| compound | space group | method | result |
|---|---|---|---|
| MnCo7 | Fm-3m | DFT-r2SCAN | unit-cell volume 356.8 Å³; number of formula units Z 4 |
| C24H34CoN2O10 | P-1 | r2SCAN+rVV10 | volume of the conventional unit cell 596.4 Å³; number of atoms in the cell 71; volume per atom 8.400 Å³ |
| Fr3HCl2 | P-3m1 | DFT-r2SCAN | volume of the conventional unit cell (Z = 1) 253.5 Å³ |
| Ni4V6O15 | C2/c | DFT-r2SCAN | volume of the conventional unit cell 967.0 Å³; number of atoms in the cell 100 |